SrCa2N2 (P-3m1), at 300 K by DFT (r2SCAN) -> upper cut-off frequency enclosing 50% of the integrated spectral thermal conductivity κ(ω) 83 1/cm, upper cut-off frequency enclosing 90% of the integrated spectral thermal conductivity κ(ω) 318 1/cm
orthorhombic La4O4SeS2 (Amm2, No. 38), at a temperature of 600 K by DFT (r2SCAN) -> upper cut-off frequency enclosing 50% of the integrated spectral thermal conductivity κ(ω) 55 1/cm, upper cut-off frequency enclosing 90% of the integrated spectral thermal conductivity κ(ω) 167 1/cm
trigonal GeS (P3m1, No. 156), at a temperature of 600 K by r2SCAN+rVV10 -> upper cut-off frequency enclosing 50% of the integrated spectral thermal conductivity κ(ω) 63 1/cm, upper cut-off frequency enclosing 90% of the integrated spectral thermal conductivity κ(ω) 109 1/cm
YSc3(BO3)4 (P-1), at 600 K by DFT (r2SCAN) -> upper cut-off frequency enclosing 50% of the integrated spectral thermal conductivity κ(ω) 97 1/cm, upper cut-off frequency enclosing 90% of the integrated spectral thermal conductivity κ(ω) 283 1/cm
FeB-type HfSi (Pnma), at 300 K by DFT (r2SCAN) -> upper cut-off frequency enclosing 50% of the integrated spectral thermal conductivity κ(ω) 87 1/cm, upper cut-off frequency enclosing 90% of the integrated spectral thermal conductivity κ(ω) 128 1/cm
triclinic ZnAg2BaF8 (P-1, No. 2), at a temperature of 300 K by DFT (r2SCAN) -> upper cut-off frequency enclosing 50% of the integrated spectral thermal conductivity κ(ω) 39 1/cm, upper cut-off frequency enclosing 90% of the integrated spectral thermal conductivity κ(ω) 153 1/cm
KAlP4O12 (C2/m), at 300 K by DFT (r2SCAN) -> upper cut-off frequency enclosing 90% of the integrated spectral thermal conductivity κ(ω) 444 1/cm
MoO3 (R3c), at 600 K by DFT (r2SCAN) -> upper cut-off frequency enclosing 50% of the integrated spectral thermal conductivity κ(ω) 94 1/cm, upper cut-off frequency enclosing 90% of the integrated spectral thermal conductivity κ(ω) 384 1/cm
triclinic Ba2FeB2O6 (P-1, No. 2), at a temperature of 600 K by r2SCAN+U -> upper cut-off frequency enclosing 50% of the integrated spectral thermal conductivity κ(ω) 54 1/cm, upper cut-off frequency enclosing 90% of the integrated spectral thermal conductivity κ(ω) 299 1/cm
orthorhombic ZnBa2As2 (Cmc21, No. 36), at a temperature of 300 K by r2SCAN+rVV10 -> upper cut-off frequency enclosing 50% of the integrated spectral thermal conductivity κ(ω) 36 1/cm, upper cut-off frequency enclosing 90% of the integrated spectral thermal conductivity κ(ω) 104 1/cm
ilmenite SnTiO3, at a temperature of 300 K by r2SCAN+rVV10 -> upper cut-off frequency enclosing 50% of the integrated spectral thermal conductivity κ(ω) 44 1/cm, upper cut-off frequency enclosing 90% of the integrated spectral thermal conductivity κ(ω) 99 1/cm
orthorhombic InAsO4 (Pnma, No. 62), at a temperature of 300 K by DFT (r2SCAN) -> upper cut-off frequency enclosing 50% of the integrated spectral thermal conductivity κ(ω) 51 1/cm, upper cut-off frequency enclosing 90% of the integrated spectral thermal conductivity κ(ω) 151 1/cm
tetragonal CoSr2LiN2 (P42/mnm, No. 136), at a temperature of 600 K by DFT (r2SCAN) -> upper cut-off frequency enclosing 50% of the integrated spectral thermal conductivity κ(ω) 70 1/cm, upper cut-off frequency enclosing 90% of the integrated spectral thermal conductivity κ(ω) 139 1/cm
tetragonal Hf2Si (I4/mcm, No. 140), at a temperature of 300 K by DFT (r2SCAN) -> upper cut-off frequency enclosing 50% of the integrated spectral thermal conductivity κ(ω) 87 1/cm, upper cut-off frequency enclosing 90% of the integrated spectral thermal conductivity κ(ω) 120 1/cm
alpha-PbO2-type MgF2, at a temperature of 600 K by DFT (r2SCAN) -> upper cut-off frequency enclosing 50% of the integrated spectral thermal conductivity κ(ω) 126 1/cm, upper cut-off frequency enclosing 90% of the integrated spectral thermal conductivity κ(ω) 336 1/cm
triclinic Cr3CoY4O12 (P-1, No. 2), at a temperature of 300 K by r2SCAN+U -> upper cut-off frequency enclosing 50% of the integrated spectral thermal conductivity κ(ω) 79 1/cm, upper cut-off frequency enclosing 90% of the integrated spectral thermal conductivity κ(ω) 229 1/cm
monoclinic AlGa2Te3 (C2/m, No. 12), at a temperature of 300 K by r2SCAN+rVV10 -> upper cut-off frequency enclosing 50% of the integrated spectral thermal conductivity κ(ω) 36 1/cm, upper cut-off frequency enclosing 90% of the integrated spectral thermal conductivity κ(ω) 77 1/cm
orthorhombic PdY2O4 (Pbca, No. 61), at a temperature of 600 K by DFT (r2SCAN) -> upper cut-off frequency enclosing 50% of the integrated spectral thermal conductivity κ(ω) 82 1/cm, upper cut-off frequency enclosing 90% of the integrated spectral thermal conductivity κ(ω) 353 1/cm
trigonal CrMgAgF6 (P-31c, No. 163), at a temperature of 600 K by r2SCAN+U -> upper cut-off frequency enclosing 50% of the integrated spectral thermal conductivity κ(ω) 57 1/cm, upper cut-off frequency enclosing 90% of the integrated spectral thermal conductivity κ(ω) 296 1/cm
orthorhombic Mn2CaPN (Cmcm, No. 63), at a temperature of 600 K by DFT (r2SCAN) -> upper cut-off frequency enclosing 50% of the integrated spectral thermal conductivity κ(ω) 87 1/cm, upper cut-off frequency enclosing 90% of the integrated spectral thermal conductivity κ(ω) 184 1/cm
BeZnSn2As4 (I-42m), at 300 K by DFT (r2SCAN) -> upper cut-off frequency enclosing 50% of the integrated spectral thermal conductivity κ(ω) 46 1/cm, upper cut-off frequency enclosing 90% of the integrated spectral thermal conductivity κ(ω) 93 1/cm
BeAs2 (P21/c), at 300 K by DFT (r2SCAN) -> upper cut-off frequency enclosing 50% of the integrated spectral thermal conductivity κ(ω) 58 1/cm, upper cut-off frequency enclosing 90% of the integrated spectral thermal conductivity κ(ω) 121 1/cm
monoclinic TbKGeS4 (P21, No. 4), at a temperature of 600 K by r2SCAN+rVV10 -> upper cut-off frequency enclosing 50% of the integrated spectral thermal conductivity κ(ω) 32 1/cm, upper cut-off frequency enclosing 90% of the integrated spectral thermal conductivity κ(ω) 100 1/cm
tetragonal Cr5B3 (I4/mcm, No. 140), at a temperature of 300 K by DFT (r2SCAN) -> upper cut-off frequency enclosing 50% of the integrated spectral thermal conductivity κ(ω) 150 1/cm, upper cut-off frequency enclosing 90% of the integrated spectral thermal conductivity κ(ω) 210 1/cm
monoclinic MnNa2SiO4 (Pc, No. 7), at a temperature of 600 K by r2SCAN+U -> upper cut-off frequency enclosing 50% of the integrated spectral thermal conductivity κ(ω) 54 1/cm, upper cut-off frequency enclosing 90% of the integrated spectral thermal conductivity κ(ω) 139 1/cm
β-K2SO4-type Ba2SiO4, at a temperature of 300 K by DFT (r2SCAN) -> upper cut-off frequency enclosing 50% of the integrated spectral thermal conductivity κ(ω) 47 1/cm, upper cut-off frequency enclosing 90% of the integrated spectral thermal conductivity κ(ω) 240 1/cm
orthorhombic SnBeAsP (I212121, No. 24), at a temperature of 600 K by DFT (r2SCAN) -> upper cut-off frequency enclosing 50% of the integrated spectral thermal conductivity κ(ω) 52 1/cm, upper cut-off frequency enclosing 90% of the integrated spectral thermal conductivity κ(ω) 93 1/cm
tetragonal InPd2Ti2Sb (I-42d, No. 122), at a temperature of 300 K by DFT (r2SCAN) -> upper cut-off frequency enclosing 50% of the integrated spectral thermal conductivity κ(ω) 51 1/cm, upper cut-off frequency enclosing 90% of the integrated spectral thermal conductivity κ(ω) 106 1/cm
scheelite-type BaWO4 (I41/a), at 600 K by DFT (r2SCAN) -> upper cut-off frequency enclosing 50% of the integrated spectral thermal conductivity κ(ω) 43 1/cm, upper cut-off frequency enclosing 90% of the integrated spectral thermal conductivity κ(ω) 177 1/cm
Mg6SiO8 (Fm-3m), at 300 K by DFT (r2SCAN) -> upper cut-off frequency enclosing 50% of the integrated spectral thermal conductivity κ(ω) 132 1/cm, upper cut-off frequency enclosing 90% of the integrated spectral thermal conductivity κ(ω) 332 1/cm
scheelite-type VYO4, at a temperature of 300 K by DFT (r2SCAN) -> upper cut-off frequency enclosing 50% of the integrated spectral thermal conductivity κ(ω) 88 1/cm, upper cut-off frequency enclosing 90% of the integrated spectral thermal conductivity κ(ω) 239 1/cm
alpha-GaLiO2 (R-3m, No. 166), at a temperature of 300 K by DFT (r2SCAN) -> upper cut-off frequency enclosing 50% of the integrated spectral thermal conductivity κ(ω) 124 1/cm, upper cut-off frequency enclosing 90% of the integrated spectral thermal conductivity κ(ω) 290 1/cm